Computed values

BiCu2AlSe4 [I-42m] by HSE06 + spin-orbit coupling => undoped Seebeck coefficient (300 K) 234 μV/K, undoped Seebeck coefficient (600 K) 138 μV/K, undoped Seebeck coefficient (900 K) 95 μV/K
CaP7 [P21/c, no. 14] by r²SCAN + spin-orbit coupling (remark: The undoped crystal's own electrons and holes change the coefficient by 10 μV/K or more up to 10¹⁸ per cm³ at 900 K, and the second set's often at heavier doping and lower temperature too. Those values hang on the gap, and on giving electrons and holes the same relaxation time. r2SCAN usually makes a gap too narrow. HSE06 gives these bands a gap of 1.62 eV) => undoped Seebeck coefficient (best conducting, 600 K) -133 μV/K, undoped Seebeck coefficient (best conducting, 900 K) -65 μV/K, undoped Seebeck coefficient (second, 600 K) -295 μV/K, undoped Seebeck coefficient (second, 900 K) -116 μV/K, undoped Seebeck coefficient (third, 600 K) -335 μV/K, undoped Seebeck coefficient (third, 900 K) -284 μV/K
Ag2BeSnS4 [I-42m, no. 121] by HSE06 + spin-orbit coupling => undoped Seebeck coefficient (a, 900 K) -567 μV/K, undoped Seebeck coefficient (c, 900 K) -368 μV/K
Mg2Si2As3P [C2, no. 5] by HSE06 + spin-orbit coupling => undoped Seebeck coefficient (900 K) -369 μV/K
Ba3Sc2S6 [I4/mmm] by r²SCAN + spin-orbit coupling => undoped Seebeck coefficient (a, 900 K) 134 μV/K, undoped Seebeck coefficient (c, 900 K) -853 μV/K
Ba8Bi4OF2 [I4/mmm, no. 139] by r²SCAN + spin-orbit coupling (remark: The undoped crystal's own electrons and holes change the coefficient by 10 μV/K or more up to 10¹⁹ per cm³ at 300 K, up to 10¹⁹ at 600 K and up to 10²⁰ at 900 K, and the second set's often at heavier doping and lower temperature too. Those values hang on the gap, and on giving electrons and holes the same relaxation time. r2SCAN usually makes a gap too narrow. HSE06 gives these bands a gap of 0.38 eV) => undoped Seebeck coefficient (a, 300 K) 68 μV/K, undoped Seebeck coefficient (a, 600 K) 57 μV/K, undoped Seebeck coefficient (a, 900 K) 42 μV/K
CaGaGe [P63/mmc, no. 194] by HSE06 + spin-orbit coupling => undoped Seebeck coefficient (a, 300 K) -17 μV/K, undoped Seebeck coefficient (a, 600 K) -33 μV/K, undoped Seebeck coefficient (a, 900 K) -46 μV/K, undoped Seebeck coefficient (c, 900 K) -40 μV/K
BeCdSn2As4 [I-42m] by HSE06 + spin-orbit coupling => undoped Seebeck coefficient (a, 300 K) -560 μV/K, undoped Seebeck coefficient (a, 600 K) -351 μV/K, undoped Seebeck coefficient (a, 900 K) -252 μV/K, undoped Seebeck coefficient (c, 300 K) -574 μV/K, undoped Seebeck coefficient (c, 600 K) -299 μV/K, undoped Seebeck coefficient (c, 900 K) -189 μV/K